Within r2SCAN, neutral $\mathrm{V_{O}}$ in MgSc$_{6}$HfAs$_{8}$O$_{32}$ in I$\bar{4}$2m (O-rich chemical potentials) is found to have a formation enthalpy of 2.34 eV.
Within HSE06, ilmenite (FeTiO$_{3}$) is found to have a calculated E$_{gap}$ of 2.17 eV.
Within r²SCAN+rVV10, Pna21 ZnSiN2(010) on Pbcn BiVO4(010) is found to have an interface separation energy of 2.12 J/m2, a shortest nearest-neighbor distance across the interface of 1.66 angstrom and an interface dipole Δ of -0.586 eV.
Cr$_{4}$Sc$_{2}$Ge$_{3}$C$_{3}$ in C2/c was studied in r2SCAN, where its Drude plasma frequency equals 2.30 eV, its rms Fermi velocity ⟨v_F²⟩^(1/2) equals 2.93 ×10⁵ m/s, its resistivity–mean free path product (ρλ) equals 29.7 ×10⁻¹⁶ Ω m², its min. plasma freq. equals 1.17 eV, its largest intraband plasma frequency equals 2.79 eV and its resistivity–mean free path product along the best axis equals 21.5 ×10⁻¹⁶ Ω m².
Within r2SCAN, Ni$_{7}$Fe$_{5}$ in C2/m is found to have an electron occupation of the 3d subshell per iron atom of 6.7, a normalized first moment of the occupied Fe 3d projected density of states about E$_{F}$ of -3.12 eV, an electron occupation of the 3d subshell per nickel atom of 8.8 and a normalized first moment of the occupied Ni 3d projected density of states about E$_{F}$ of -2.32 eV.
Within r²SCAN+U, Na<sub>3</sub>PuCl<sub>8</sub> in P2 is found to have a magnetic moment of 0.00 μ_B/atom.
Within r2SCAN, VW2CN2 in C2 (at 15 GPa) is found to have a maximum distance from C to its first-shell neighbors of 2.145 angstrom and a ΔV/V$_{0}$ of -3.533 %.
Within HSE06, Ga$_{2}$AlAu$_{3}$O$_{6}$ in C2/m is found to have a cell volume per atom of 11.7 Å^3/atom.
Within HSE06, Sn$_{2}$IrCoMg$_{2}$ in P$\bar{4}$m2 is found to have a cell volume per atom of 18.7 Å^3/atom.
The (010) facet of Nb$_{2}$BiS$_{4}$ in Imm2 was studied in r²SCAN+rVV10, where its workfunction equals 4.39 eV.
C$_{10}$H$_{10}$Br$_{2}$HgN$_{6}$O$_{2}$ in P$\bar{1}$ was studied in r²SCAN+rVV10, where its energy spacing of the two uppermost valence bands equals 0.42 eV.
AlGaInN$_{3}$ in P3m1 was studied in r2SCAN, where its CBM effective mass equals 0.16 m0.